HSE06+SOC predicts that free holes in wadsleyite (Mg2SiO4) (space group Imma, orthorhombic) has a maximum power factor divided by relaxation time at room temperature of 16 ×10¹⁰ W/(m K² s), a maximum power factor divided by relaxation time at 600 K of 18 ×10¹⁰ W/(m K² s) and a maximum power factor divided by relaxation time at 900 K of 18 ×10¹⁰ W/(m K² s).
r2SCAN predicts that tetragonal Mg2Rh4AlGe (space group P4/mmm, tetragonal) has a shortest Mg–Rh bond length of 2.61 Å, a shortest Rh–Ge bond length of 2.61 Å and a shortest Rh–Al bond length of 2.62 Å.
HISS predicts that orthorhombic Mn3Al2B2 (space group Cmmm, orthorhombic) (spins ferromagnetic) has a net magnetization of 0.75 Bohr magnetons per atom.
HSE06+D3 predicts that BS (space group R3m) has a calculated minimum direct band gap of 4.16 eV, a D_calc of 2.71 g/cm^3 and a ΔE vs. competing phases of 7 meV atom⁻¹.
r2SCAN gives Sr2Mg2Zn3 (space group C2/m) an ε″ (interband, 0.5 eV) of 65, an ε″ (interband, 0.75 eV) of 53, an ε″ (interband, 1 eV) of 43, an ε″ (interband, 1.25 eV) of 33, an ε″ (interband, 1.5 eV) of 27 and an ε″ (interband, 2 eV) of 13.
HSE06 predicts that a neutral iridium antisite on the ruthenium site in orthorhombic Mo5RuIrAl (space group Pmm2, orthorhombic) (32-atom cell) has a DOS within ~0.4 eV of E_F of 0.437 states/eV per atom.
r2SCAN predicts that monoclinic YPd8Zn2 (space group C2/m, monoclinic) has an Y 4d PDOS at E_F (states/eV/Y atom) of 0.22, a Pd 4d PDOS at E_F (states/eV/Pd atom) of 0.22 and a Zn 3d PDOS at E_F (states/eV/Zn atom) of 0.005.
r2SCAN+U predicts that monoclinic KMn(CO3)(PO4) (space group P2_1, monoclinic) has a net magnetization of 0.00 Bohr magnetons per atom.
r2SCAN gives rhombohedral Rb2Ca(SeO3)2 (space group R-3m, rhombohedral) an electron density-of-states effective mass of 7.7 m_e, a N_C (300 K) of 5.4e+20 cm^-3, a gap to the next-higher conduction band of 0.26 eV, a hole eff. mass of 5.2 m_e, a density of states effective mass of holes of 14 m_e and an effective valence band density of states (300 K) of 1.3e+21 cm^-3.
r2SCAN+rVV10 gives orthorhombic AlCrS3 (space group Cmc2_1, orthorhombic) an atomic volume of 19.3 Å3/atom.
PBEsol predicts that hexagonal CaPdTe (space group P-6m2, hexagonal) has a heat of formation of -1.07 eV atom⁻¹.
r2SCAN gives tetragonal CdSiN2 (space group I-42d, tetragonal) (+2.4% biaxial strain in the (001) plane, other dimensions held) a wavenumber of the lowest-lying optical phonon at the Brillouin zone centre (negative if imaginary) of 116.8 cm^-1, an average high-frequency dielectric constant of 5.532, a directionally averaged long-wavelength refractive index of 2.352 and a birefringence n_∥ − n_⊥ relative to the optic axis of -0.070.
r2SCAN+rVV10 predicts that BiSn4Te2Se (space group P2/m) has a stiffness matrix element C11 of 76.2 GPa, a stiffness matrix element C12 of 34.2 GPa, a stiffness matrix element C13 of 39.1 GPa, a stiffness matrix element C22 of 78.3 GPa, a stiffness matrix element C23 of 44.6 GPa and a stiffness matrix element C33 of 69.9 GPa.
HSE06+SOC gives electrons as charge carriers in trigonal CsAu3Se2 (space group P-3m1, trigonal) a thermopower at 900 K for a doping level of 1e+18 cm⁻³ of -672 uV/K, a thermopower at 900 K for a doping level of 1e+19 cm⁻³ of -474 uV/K, a thermopower at 900 K for a doping level of 1e+20 cm⁻³ of -281 uV/K and a thermopower at 900 K for a doping level of 1e+21 cm⁻³ of -118 uV/K.
r2SCAN predicts that SrMgAgSi2 (space group I-4m2) has a volume-normalized absorption cross section of a small nanosphere in water (400–700 nm) of 14 μm²/μm³ and a volume-normalized absorption cross section of a small nanosphere in water (700–1350 nm) of 9.7 μm²/μm³.
PBE0 predicts that tetragonal LiAlCl4 (space group I-4, tetragonal) has a calculated bandgap of 7.92 eV.
r2SCAN predicts that Cu2PtSi (space group Imm2) has an EFG V_zz (Si) of 1.06 ×10²¹ V/m².
r2SCAN predicts that rhombohedral Tl6MoO12 (space group R-3, rhombohedral) has a m_h* (ab plane) of 5.8 m_e and an effective mass of holes in the c direction of 8.1 m_e.
r2SCAN gives trigonal Y3MgAl2 (space group P-3m1, trigonal) a stiffness matrix element C11 of 132 GPa, a stiffness matrix element C12 of 33.1 GPa, a stiffness matrix element C13 of 14.5 GPa, a stiffness matrix element C33 of 147 GPa, a stiffness matrix element C44 of 33.2 GPa and a stiffness matrix element C14 of -22.9 GPa.
r2SCAN gives La2Pt2In (space group P4/mbm) a Pt–Pt nearest-neighbor distance of 2.92 Å, a shortest La–Pt bond length of 2.95 Å and a shortest Pt–In bond length of 3.11 Å.
r2SCAN gives rhombohedral Sc2SnS (space group R3m, rhombohedral) a calculated SOC-corrected band gap of 0.00 eV.
r2SCAN gives orthorhombic La6IrIn3 (space group Pnnm, orthorhombic) a DOS at the Fermi level of 0.73 per eV per atom.
r2SCAN predicts that tetragonal Ni5InAs (space group P4/mmm, tetragonal) has a real part of the dielectric function at 633 nm of -8.9 and an imaginary part of the relative permittivity at 633 nm of 19.
r2SCAN gives monoclinic Sc4SnAsTe2 (space group P2/m, monoclinic) an atomic volume of 24.4 Å3/atom.
BLYP predicts that cubic MgO (space group Fm-3m, cubic) has a v_L of 9.30 km s⁻¹, a transverse sound velocity v_t of 5.74 km s⁻¹ and a Debye characteristic temperature of 875 K. As measured, it has a longitudinal speed of sound of 9.699 km/s (rock salt, 298 K, Hill average of single-crystal elastic constants, ultrasonic pulse), a transverse speed of sound of 6.014 km/s (rock salt, 300 K, Hill average of single-crystal constants, ultrasonic pulse) and a Debye temperature of 946 K (calorimetric, low-temperature limit).
r2SCAN gives the (210) facet of tetragonal Ag2PdWS4 (space group P-42m, tetragonal) (remark: may be polar) a surface energy σ of 0.28 J/m².
r2SCAN predicts that tetragonal ZrNi2B2 (space group I4/mmm, tetragonal) has a Zr 4d PDOS at E_F (states/eV/Zr atom) of 0.60, a Ni 3d PDOS at E_F (states/eV/Ni atom) of 0.72 and a B 2p PDOS at E_F (states/eV/B atom) of 0.28.
r2SCAN predicts that an a-Ga2O3 gate dielectric on Ge (remark: a learned potential made the glass; this method failed its lab check) has a volumetric mass density of the gate dielectric of 4.987 g/cm^3 and an electronic contribution to the insulator's dielectric constant of 3.396.
r2SCAN+rVV10 shifted to the HSE06 gap predicts that orthorhombic RbK2AlAs2 (space group Ibam, orthorhombic) has a calculated absorption onset relative to the band gap of 0.48 eV, a photon energy hν at the 10 per micron onset of direct absorption of 2.22 eV, an α at 589 nm (direct transitions only) of 7.5 per μm and a η_max of an ideal 0.5 μm thick solar cell (direct transitions only) of 19.2 %.
r2SCAN+rVV10 gives C30H28N2O14Zn3 (space group P-1) an EFG V_zz (N) of -4.39 ×10²¹ V/m², an asymmetry parameter of the electric field gradient at N of 0.16, a magnitude of e²qQ/h at the N site of 2.17 MHz and a max. NQR freq. (N) of 1.71 MHz.
r2SCAN predicts that monoclinic RuPSe (space group P2_1/c, monoclinic) has an average distance from the P site to its 4 nearest neighbors of 2.397 Å.
r2SCAN gives Ba2CaB2S6 (space group C2/m) (at 300 K) a phonon frequency at which cumulative κ_lat reaches 50% of the total of 35 cm^-1 and a phonon frequency at which cumulative κ_lat reaches 90% of the total of 145 cm^-1.